Crystal	Symmetry	Theory	Remark	Result
InSbSiSn	Pc	r²SCAN+rVV10	-	density 5.11 g/cm³; energy above competing phases 50 meV/atom; cohesive energy 3.48 eV/atom; states at Fermi level 0.00 per eV per atom
MnCo3Pd	Imm2	PBEsol	doubtful	density 10.00 g/cm³; mean distance to the nearest neighbour 2.409 Å; lattice constant a 2.527 Å; lattice constant b 3.465 Å; lattice constant c 12.82 Å; mean distance from the Mn site to its 12 nearest neighbours 2.470 Å
Al4Ba3Zn	Pmmn	r2SCAN	-	density 3.86 g/cm³
MgCl2·10H2O	C2/m	r²SCAN+rVV10	-	density 1.66 g/cm³
As4Hg2SiSn	I-4	r2SCAN	-	density 6.70 g/cm³; energy above competing phases 19 meV/atom; cohesive energy 2.59 eV/atom; states at Fermi level 0.00 per eV per atom
Ga2O2Ti	Cm	r2SCAN	-	density 4.83 g/cm³; energy above competing phases 107 meV/atom; cohesive energy 5.10 eV/atom; states at Fermi level 0.26 per eV per atom
Al24O40Zn3	Cm	r2SCAN	-	density 3.92 g/cm³; energy above competing phases 78 meV/atom; cohesive energy 6.10 eV/atom; states at Fermi level 0.14 per eV per atom
P8Ru7Sr4	P4_2/mmc	SCAN	-	density 6.09 g/cm³; states at Fermi level 0.41 per eV per atom
Ba2CaCuMo2F14	C2/c	r²SCAN+U	-	density 4.81 g/cm³
Cr5Pb	Cmmm	r2SCAN	-	density 9.840 g/cm³; mean distance to the nearest neighbour 2.488 Å; lattice constant a 4.115 Å; lattice constant b 9.223 Å; lattice constant c 4.154 Å; mean distance from the Pb site to its 14 nearest neighbours 2.777 Å
CoMgMo	P4mm	r2SCAN	-	density 6.13 g/cm³; energy above competing phases 82 meV/atom; cohesive energy 3.94 eV/atom; states at Fermi level 0.53 per eV per atom
a-SiZrOxNy (Si:Zr = 82:18, O:N = 33:67)	-	r²SCAN+rVV10	a learned potential made the glass	density 3.43 g/cm³
CsF6TiV	Imma	r²SCAN+U	-	density 3.87 g/cm³; energy above competing phases -6 meV/atom
Co2ScSi2	I4/mmm	r2SCAN	-	density 5.43 g/cm³; energy above competing phases -58 meV/atom; cohesive energy 5.28 eV/atom; states at Fermi level 0.42 per eV per atom
Al8CeMn4	I4/mmm	r2SCAN	-	density 4.65 g/cm³; energy above competing phases 2 meV/atom; cohesive energy 3.86 eV/atom; states at Fermi level 0.47 per eV per atom
Bi2La2Rh3	I2_13	r2SCAN	-	density 9.65 g/cm³; energy above competing phases -28 meV/atom; cohesive energy 4.89 eV/atom; states at Fermi level 0.43 per eV per atom
BaPb2H2(CO3)2	R-3m	r²SCAN+rVV10	-	density 6.17 g/cm³; energy above competing phases 136 meV/atom; cohesive energy 4.98 eV/atom
a-AlSiHfOxNy (Al:Si:Hf = 45:39:16, O:N = 57:43)	-	r²SCAN+rVV10	a learned potential made the glass	density 4.361 g/cm³; Young's modulus 178.307 GPa; mean coordination of the cations 4.506; mean bond length 1.859 Å; formation energy -2.322 eV/atom
Co0.71Ta0.2Hf0.09 metallic glass	-	r2SCAN	a learned potential made the glass	density 12.0 g/cm³
Ho6YSe8	Fm-3m	r²SCAN+rVV10	-	density 7.78 g/cm³; energy above competing phases 2 meV/atom; states at Fermi level 0.32 per eV per atom
AgCu2AsS4	Pmn21	r2SCAN	-	density 4.67 g/cm³; energy above competing phases 21 meV/atom; cohesive energy 3.41 eV/atom
C8Na5S2	Imm2	r2SCAN	-	density 1.91 g/cm³; energy above competing phases 52 meV/atom; cohesive energy 5.27 eV/atom; states at Fermi level 0.17 per eV per atom
CuS2Sm	P2_1/c	r²SCAN+rVV10	-	density 6.06 g/cm³; energy above competing phases -37 meV/atom
Ti2GeWN6	P21/c	r2SCAN	-	density 5.93 g/cm³; cohesive energy 5.96 eV/atom; states at Fermi level 0.12 per eV per atom